When FeSSe in No. 14 is calculated with r2SCAN+rVV10, the unit cell volume is 177.6 Å³ and the number of formula units Z is 4. When Ir3Ti in No. 166 is calculated with PET-OMAD-S (machine-learned potential), the unit cell volume (hexagonal axes) is 168.7 Å³ and the number of formula units Z is 3. We ran HSE03 on Au2Ag8InSb in C2/m and found that its unit cell volume (Z = 2) is 446.7 Å³. When Ge3Si2Sn in No. 9 is calculated with GFN1-xTB (tight binding), the conventional cell volume (24 atoms) is 585.8 Å³ and the volume per atom is 24.41 Å³. When cubic Laves phase Pd2Sr is calculated with r²SCAN, the volume of the conventional unit cell is 485.8 Å³ and the number of formula units Z is 8. We ran PET-OMat-S (machine-learned potential) on Nb3S6W in No. 146 and found that its cell volume V (hexagonal axes, Z = 3) is 541.4 Å³. When Ru3Ti2W in No. 65 is calculated with PET-MAD-S 1.6 (machine-learned potential), the unit-cell volume is 177.2 Å³ and the number of formula units Z is 2. We ran PBEsol on Na2S4SiZn in No. 82 and found that its unit cell volume (16 atoms) is 347.3 Å³.